DFT results

| compound | symmetry | system | functional | remark | result |
|---|---|---|---|---|---|
| Au2InSn2 | P21/m | - | DFT-r2SCAN | - | reflectance (450 nm) 78 %; reflectance (550 nm) 79 %; reflectance (633 nm) 77 %; reflectance (650 nm) 77 % |
| Pu2C3-type Y2C3 | - | hole-type charge carriers | r2SCAN + spin-orbit coupling | The undoped crystal's own electrons and holes change the coefficient by 10 μV/K or more up to 10²¹ per cm³ at 300 K, up to 10²¹ at 600 K and up to 10²¹ at 900 K, and the second set's often at heavier doping and lower temperature too. Those values, of which some even have their sign reversed, hang on the overlap, and on giving electrons and holes the same relaxation time. r2SCAN can close a real gap. HSE06 gives these bands no gap | Seebeck coefficient at 600 K (doping 1e+18 per cm³) -15 μV/K; Seebeck coefficient at 600 K (doping 1e+19 per cm³) -15 μV/K; Seebeck coefficient at 600 K (doping 1e+20 per cm³) -12 μV/K; Seebeck coefficient at 600 K (doping 1e+21 per cm³) 19 μV/K |